First-principles data

| Crystal | Symmetry | System | Method | Remark | E$_{surf}$ [J m⁻²] |
|---|---|---|---|---|---|
| (102)-oriented tetragonal Eu$_{5}$Sn$_{3}$H surface | I4/mcm, No. 140 | Eu-terminated, with Sn beneath | r2SCAN | - | 0.7 |
| (102)-oriented tetragonal AgBi$_{7}$O$_{8}$Cl$_{8}$ surface | P4mm, No. 99 | - | r2SCAN+rVV10 | - | 0.5 |
| (11$\bar{2}$0)-oriented hexagonal Co$_{3}$Zn surface | P$\bar{6}$m2, No. 187 | 3.8 Å film | HSE06 | doubtful: it includes the strain energy of another functional's geometry | 1.5 |
| (10$\bar{1}$0)-oriented hexagonal CaCuBi surface | P$\bar{6}$2m, No. 189 | 18.6 Å film | HSE06 | doubtful: it includes the strain energy of another functional's geometry | 0.7 |
| (001)-oriented orthorhombic barium sulphate surface | Pnma, No. 62 | - | r2SCAN+rVV10 | - | 0.5 |
| Sr3CrS5 | P63/mcm | (10-12) surface | r2SCAN | - | 0.6 |
| (302)-oriented orthorhombic tantalum(IV) oxide surface | Pbca, No. 61 | terminated by 0.125 O (out of TaO$_{2}$), with a half-occupied layer of TaO$_{2}$, TaO$_{1.875}$ (out of TaO$_{2}$) and TaO$_{2}$ beneath | r2SCAN | - | 1.7 |
| (113)-oriented orthorhombic Ta$_{3}$MoCo$_{2}$ surface | Fmm2, No. 42 | no spin | r2SCAN | - | 2.9 |
| Mo2N | I41/amd | (101) surface | r2SCAN | - | 2.3 |
| (001)-oriented monoclinic Y(SeO$_{3}$)F surface | P2$_{1}$/m, No. 11 | O-terminated, with Se beneath | r2SCAN | - | 0.7 |
| (001)-oriented tetragonal ordered Sc$_{0.8}$In$_{0.2}$N surface | I4/m, No. 87 | - | r2SCAN | - | 1.2 |
| (0001)-oriented rhombohedral NbCo$_{2}$Ni surface | R$\bar{3}$m, No. 166 | 6.2 Å film | PBEsol+SOC | - | 3.1 |
| Mn3FeCo4Sb2 | R-3m | (11-20) surface | r2SCAN | - | 1.7 |
| (100)-oriented monoclinic Sc$_{2}$SnTe$_{4}$ surface | C2/m, No. 12 | - | r2SCAN+rVV10 | - | 0.2 |
| (010)-oriented orthorhombic La$_{2}$Cu$_{2}$Ti$_{3}$O$_{10}$ surface | Cmce, No. 64 | - | r2SCAN | - | 0.7 |
| (10$\bar{1}$)-oriented triclinic Hg$_{10}$GeTcSe$_{4}$S$_{8}$ surface | P1, No. 1 | - | r2SCAN+rVV10 | - | 0.3 |
| (11$\bar{2}$1)-oriented trigonal Sc$_{3}$CuGa$_{2}$ surface | P$\bar{3}$m1, No. 164 | - | r2SCAN | perhaps lowered by a distortion | 1.4 |
| (01$\bar{1}$3)-oriented trigonal vanadium hemicarbide surface | P$\bar{3}$m1, No. 164 | - | PBEsol | - | 3.1 |
| (10$\bar{1}$)-oriented monoclinic V$_{2}$O$_{3}$(OH)$_{2}$ surface | C2/m, No. 12 | - | r2SCAN+rVV10 | - | 0.5 |
| (101)-oriented tetragonal Ba$_{4}$AgHgGeSb surface | P4/mmm, No. 123 | - | r2SCAN | - | 0.5 |
| CaHgZn2O4 | I-42m | (110) surface | r2SCAN | - | 0.5 |
| (110)-oriented orthorhombic Nb$_{2}$Ni$_{2}$GeSi surface | Pmc2$_{1}$, No. 26 | 9.8 Å film | LDA | doubtful: it includes the strain energy of another functional's geometry | 2.9 |
| Ba2SeTe | Pmmn | (100) surface, 11.9 Å film | BLYP | doubtful: it includes the strain energy of another functional's geometry | 0.5 |
| (11$\bar{2}$2)-oriented hexagonal Ni$_{5}$AlGe$_{3}$ surface | P6$_{3}$/mcm, No. 193 | no spin | r2SCAN | - | 1.0 |